At the r²SCAN+rVV10 level, RaTeI [P2$_1$/c] shows a unit-cell volume of 504.4 Å³ and a number of formula units Z of 4.
At the SevenNet-0 (machine-learned potential) level, Au$_2$HgSiTe$_4$ [I$\bar{4}$2m] shows a unit-cell volume (16 atoms) of 512.2 Å³.
At the PBEsol level, ordered ZnS$_{0.5}$Te$_{0.5}$ [R3m] shows a cell volume V (hexagonal axes, 24 atoms) of 562.1 Å³ and a volume per atom of 23.42 Å³.
At the MACE-MPA-0 (machine-learned potential) level, NbVC2 [R-3m] shows a conventional cell volume (hexagonal axes) of 123.1 Å³ and a number of atoms in the cell of 12.
According to HSE06, rock-salt ZnS [Fm-3m] has a cell volume V of 130.9 Å³ and a number of atoms in the cell of 8.
According to HISS, Pt3PdCoNiSi6 [Pm] has a conventional cell volume of 156.2 Å³ and a number of atoms in the cell of 12.
According to PBEsol, Ta$_2$Co$_2$NiGe [Cmcm] has a conventional cell volume of 307.2 Å³ and a number of atoms in the cell of 24.
According to vdW-DF3-opt2, CsCl-type H$_4$NCl [P$\bar{4}$3m] has a unit-cell volume of 54.93 Å³ and a number of formula units Z of 1.
At the r2SCAN level, ordered Hf$_{0.75}$Ti$_{1.25}$Ga$_{0.5}$Al$_{0.5}$ [P$\bar{3}$m1] shows a unit-cell volume (12 atoms) of 210.8 Å³.
At the PBEsol level, ZrMoCSi [R3m] shows a unit cell volume (hexagonal axes) of 170.7 Å³ and a number of atoms in the cell of 12.
At the PET-OMAD-S (machine-learned potential) level, Ti$_4$CSb$_2$ [I4/mmm] shows a unit cell volume of 236.0 Å³ and a number of atoms in the cell of 14.
According to PBEsol, cubic ZrN has a unit cell volume of 94.30 Å³, a number of atoms in the cell of 8 and a volume per atom of 11.79 Å³.
At the MACE-MPA-0 (machine-learned potential) level, SnPd3Te6 [R3m] shows a unit-cell volume (hexagonal axes) of 768.9 Å³ and a number of formula units Z of 3.
According to HSE06+D3, C$_3$H$_5$ClN$_2$Se [P2$_1$/c] has a unit cell volume (48 atoms) of 633.7 Å³ and a volume per atom of 13.20 Å³.
According to HSE06, In$_3$Se [R$\bar{3}$m] has a cell volume (hexagonal axes, Z = 3) of 323.4 Å³.
At the r2SCAN level, USc2RhC4 [Immm] shows a conventional cell volume (Z = 2) of 198.7 Å³.
At the HSE06 level, HfBe$_2$C$_2$ [P$\bar{3}$m1] shows a volume of the conventional unit cell of 45.75 Å³ and a number of formula units Z of 1.
According to GFN1-xTB (tight binding), 14H-SiC has a unit cell volume (Z = 14) of 316.0 Å³ and a volume per atom of 11.28 Å³.
According to r2SCAN, Zr$_2$C [R$\bar{3}$m] has a unit-cell volume (hexagonal axes, Z = 3) of 156.0 Å³.
According to OFR2, TiCoPtAl [F-43m] has a unit cell volume of 219.7 Å³, a number of atoms in the cell of 16 and a volume per atom of 13.73 Å³.
According to rigid-ion Morse (force field), SrCu$_2$O$_2$ [I4$_1$/amd] (remark: doubtful: it relaxed to a cell whose proportions differ from the given one's by over 8%) has a unit-cell volume (Z = 4) of 273.4 Å³ and a volume per atom of 13.67 Å³.
According to r²SCAN+rVV10, LiGe$_{10}$MoTe$_8$Se$_4$ [P3m1] has a unit cell volume (48 atoms) of 1208 Å³.
At the GAM level, Sn4CdSe2Te3 [R3m] (remark: doubtful: it relaxed to a cell whose proportions differ from the given one's by over 8%) shows a volume of the conventional unit cell (hexagonal axes) of 1117 Å³ and a number of formula units Z of 3.
At the LDA+SOC level, CdI2-type HfSe$_2$ shows a conventional cell volume of 69.65 Å³ and a number of formula units Z of 1.
At the r²SCAN+U+rVV10 level, In2CrBr4 [I4/mmm] shows a unit cell volume (Z = 2) of 435.4 Å³ and a volume per atom of 31.10 Å³.
At the PBE level, Sr$_2$HfSnO$_6$ [C2/m] shows a unit cell volume (Z = 2) of 276.6 Å³.
At the r²SCAN-L level, Sc2CS [R-3m] shows a conventional cell volume (hexagonal axes) of 182.0 Å³, a number of atoms in the cell of 12 and a volume per atom of 15.16 Å³.
According to SCAN+rVV10, CdI2-type TiTe$_2$ has a volume of the unit cell (3 atoms) of 81.57 Å³.
At the PBEsol level, K$_2$Y$_2$SeS$_3$ [Cm] (remark: doubtful: it relaxed to a cell whose proportions differ from the given one's by over 8%) shows a unit cell volume of 419.3 Å³, a number of formula units Z of 2 and a volume per atom of 26.20 Å³.
At the r2SCAN level, alpha-AlF3 [R-3c] shows a unit cell volume (hexagonal axes) of 258.1 Å³, a number of atoms in the cell of 24 and a volume per atom of 10.75 Å³.
At the vdW-DF-cx level, GePtS$_3$Se [Pm] shows a cell volume V (Z = 1) of 119.1 Å³.
According to PBEsol, Sr$_2$Ca$_4$Te$_5$Se [C2/m] has a unit cell volume of 760.9 Å³ and a number of formula units Z of 2.